crystal  method  work of separation [J m⁻²]  d_min (film–substrate) [angstrom]  interface dipole [eV]
tetragonal SrWO₄(001)/orthorhombic ZnGeN₂(010) stack  r2SCAN+rVV10  1.72  1.82  -0.189